DFT results

Task: estimate the DFT-LDA result for neutral interstitial Zn (Zn_i) in MgZn3S2Se2 (#156) (64-atom cell, from the pure elements) (remark: doubtful: it includes the strain energy of another functional's geometry).
Answer: formation energy 2.5 eV

Q: What does r²SCAN+SOC give for a neutral Sc vacancy in ScRu2P2 (I4/mmm) (25-atom cell, from the pure elements) (remark: doubtful: it includes the strain energy of another functional's geometry)?
A: The formation energy is 3.1 eV.

Q: What does DFT (PBEsol) give for neutral interstitial Al (Al_i) in In3Al2NP4 (#8) (30-atom cell, from the pure elements)?
A: The formation energy is 0.6 eV.

Task: estimate the r2SCAN meta-GGA result for a neutral vacancy on the Al sublattice (V_Al) in Au2HfAl (#225) (Al-rich) (remark: ends as Au on Al's site beside a vacancy of Au).
Answer: formation energy 0.7 eV

Task: estimate the HSE06 hybrid DFT result for a neutral vacancy on the K sublattice (V_K) in KIn2ClBr2 (#139) (30-atom cell, from the pure elements) (remark: doubtful: it includes the strain energy of another functional's geometry).
Answer: formation energy 3.3 eV

Q: What does PET-OMAD-S (machine-learned potential) give for a neutral vacancy on the Ge sublattice (V_Ge) (site 1 of 4) in SnGe4S2Se3 (#160) (40-atom cell, from the pure elements)?
A: The formation energy is 0.2 eV.

Q: What does MACE-MPA-0+D3(BJ) (machine-learned potential) give for a neutral vacancy on the S sublattice (V_S) (site 2 of 4) in Ga5Al3Se4S4 (#156) (48-atom cell, from the pure elements)?
A: The formation energy is 3.0 eV.

Q: What does r²SCAN+SOC give for a neutral C interstitial (C_i) in Ru2CuAl3 (#129) (24-atom cell, from the pure elements) (remark: doubtful: it includes the strain energy of another functional's geometry)?
A: The formation energy is 3.3 eV.

Q: What does BEEF-vdW give for neutral antisite Ga on the In sublattice (Ga_In) (site 1 of 5) in In5Ga2PSb6 (#8) (42-atom cell, from the pure elements) (remark: doubtful: it includes the strain energy of another functional's geometry)?
A: The formation energy is -0.4 eV.

Q: What does DFT-LDA give for neutral antisite Ni on the Ga sublattice (Ni_Ga) (4-fold site) in La2Ni4InGa3 (#115) (30-atom cell, from the pure elements) (remark: doubtful: it includes the strain energy of another functional's geometry)?
A: The formation energy is 1.4 eV.

Task: estimate the DFT (PBEsol) result for a neutral vacancy on the As sublattice (V_As) (site 6 of 6) in Al7PAs6 (#160) (42-atom cell, from the pure elements).
Answer: formation energy 3.8 eV

Task: estimate the r2SCAN meta-GGA result for a neutral vacancy on the Ag sublattice (V_Ag) in Ag3SbS4 (#31) (Ag-rich).
Answer: formation energy 0.9 eV

Q: What does r2SCAN meta-GGA give for a neutral vacancy on the Ga sublattice (V_Ga) in orthorhombic perovskite GdGaO3 (Ga-rich)?
A: The formation energy is 9.2 eV.

Q: What does r2SCAN meta-GGA give for a neutral O vacancy in Ca3AlO (Pm-3m) (O-rich)?
A: The formation energy is 6.6 eV.

Q: What does r2SCAN meta-GGA give for a neutral Hf-on-Ba antisite (site 1 of 2) in Ba4Hf3TiO12 (Amm2) (40-atom cell, from the pure elements) (remark: doubtful: it includes the strain energy of another functional's geometry)?
A: The formation energy is 3.7 eV.

Task: estimate the r2SCAN meta-GGA result for a neutral vacancy on the Cd sublattice (V_Cd) in Cd2GeP4 (#62) (Cd-rich).
Answer: formation energy 1.9 eV

Task: estimate the r2SCAN meta-GGA result for a neutral vacancy on the O sublattice (V_O) (6-fold site) in Sr2CrTaO6 (#87) (30-atom cell, from the pure elements) (remark: not the ground state).
Answer: formation energy 6.2 eV

Q: What does DFT (PBEsol) give for a neutral vacancy on the vanadium sublattice (v_V) in a sheet of VSe2H (48-atom cell, from the pure elements) (remark: doubtful)?
A: The formation energy is 6.5 eV.

Task: estimate the PET-OMat-S (machine-learned potential) result for a neutral Si vacancy (site 5 of 9) in Sn2GeSi9 (Pmm2) (48-atom cell, from the pure elements).
Answer: formation energy 2.9 eV

Task: estimate the r²SCAN+rVV10 result for a neutral vacancy on the S sublattice (V_S) in HfSnS3 (#62) (site 4c at 0.27 0.25 0.22, S-rich).
Answer: formation energy 2.9 eV

Q: What does r2SCAN meta-GGA give for a neutral Pd vacancy in ScPd2Ga (Fm-3m) (Pd-rich)?
A: The formation energy is 1.1 eV.

Task: estimate the DFT-LDA result for a neutral vacancy on the Zr sublattice (V_Zr) in ZrPdSi (#62) (24-atom cell, from the pure elements).
Answer: formation energy 4.4 eV

Task: estimate the PET-MAD-S 1.6 (machine-learned potential) result for a neutral Cd-on-Na antisite in Na2CdBr4 (Cmmm) (28-atom cell, from the pure elements).
Answer: formation energy 2.3 eV

Q: What does r²SCAN-L give for a neutral vacancy on the Cr sublattice (V_Cr) in CrIr3 (#194) (24-atom cell, Ir-rich) (remark: doubtful: it includes the strain energy of another functional's geometry)?
A: The formation energy is 1.4 eV.